Computed values

formula	symmetry	method	remark	result
Zr2Fe2Ge2C	#12	r2SCAN meta-GGA	-	elastic stiffness C11 291 GPa; elastic stiffness C12 113 GPa; elastic stiffness C13 68.2 GPa; elastic stiffness C22 250 GPa; elastic stiffness C23 133 GPa; elastic stiffness C33 236 GPa
ScNiAl3	#62	r2SCAN meta-GGA	-	elastic stiffness C11 203 GPa; elastic stiffness C12 62.8 GPa; elastic stiffness C13 61.4 GPa; elastic stiffness C22 180 GPa; elastic stiffness C23 79.9 GPa; elastic stiffness C33 179 GPa
Y3Co2Ag	#123	r2SCAN meta-GGA	-	elastic stiffness C11 136 GPa; elastic stiffness C12 34.2 GPa; elastic stiffness C13 48.5 GPa; elastic stiffness C33 124 GPa; elastic stiffness C44 38.9 GPa; elastic stiffness C66 39.0 GPa
double perovskite cesium sodium iron chloride	-	r2SCAN+U+rVV10	-	elastic stiffness C11 51.0 GPa; elastic stiffness C12 14.9 GPa; elastic stiffness C44 14.8 GPa
C10H8CdCl2N2	#15	r2SCAN+rVV10	-	elastic stiffness C46 -0.2 GPa
Ti10GaSb5	#97	r2SCAN meta-GGA	-	elastic stiffness C11 236 GPa; elastic stiffness C12 96.8 GPa; elastic stiffness C13 66.3 GPa; elastic stiffness C33 200 GPa; elastic stiffness C44 48.6 GPa; elastic stiffness C66 83.9 GPa
Ca7Mg2N6	C2/m	r2SCAN meta-GGA	-	elastic stiffness C46 28.8 GPa
RhTi4S8	#12	r2SCAN meta-GGA	-	elastic stiffness C46 -8.2 GPa
stannous orthophosphate	#14	r2SCAN meta-GGA	-	elastic stiffness C11 31.1 GPa; elastic stiffness C12 9.7 GPa; elastic stiffness C13 7.4 GPa; elastic stiffness C22 47.3 GPa; elastic stiffness C23 6.0 GPa; elastic stiffness C33 23.6 GPa
Zn3V2TeO10	#14	r2SCAN meta-GGA	-	elastic stiffness C44 26.5 GPa; elastic stiffness C55 26.2 GPa; elastic stiffness C66 23.1 GPa; elastic stiffness C15 5.3 GPa; elastic stiffness C25 5.9 GPa; elastic stiffness C35 -3.6 GPa
Pd8Si	#139	r2SCAN meta-GGA	elastically unstable	elastic stiffness C11 272 GPa; elastic stiffness C12 124 GPa; elastic stiffness C13 180 GPa; elastic stiffness C33 205 GPa; elastic stiffness C44 63.2 GPa; elastic stiffness C66 -5.2 GPa
perovskite holmium orthocobaltite	-	r2SCAN+U	-	elastic stiffness C11 340 GPa; elastic stiffness C12 144 GPa; elastic stiffness C13 191 GPa; elastic stiffness C22 420 GPa; elastic stiffness C23 137 GPa; elastic stiffness C33 336 GPa
Sr2Zn3Ga5	#72	r2SCAN meta-GGA	-	elastic stiffness C44 48.2 GPa; elastic stiffness C55 43.3 GPa; elastic stiffness C66 42.8 GPa
Ca2AlCrO5	Ima2	r2SCAN+U	-	elastic stiffness C11 251 GPa; elastic stiffness C12 109 GPa; elastic stiffness C13 73.0 GPa; elastic stiffness C22 276 GPa; elastic stiffness C23 96.7 GPa; elastic stiffness C33 260 GPa
Ba7Nb3O15	#1	r2SCAN meta-GGA	-	elastic stiffness C11 135 GPa; elastic stiffness C12 53.3 GPa; elastic stiffness C13 54.0 GPa; elastic stiffness C22 126 GPa; elastic stiffness C23 46.2 GPa; elastic stiffness C33 134 GPa
Hf3Fe2Si3	#63	r2SCAN meta-GGA	-	elastic stiffness C44 93.8 GPa; elastic stiffness C55 115 GPa; elastic stiffness C66 134 GPa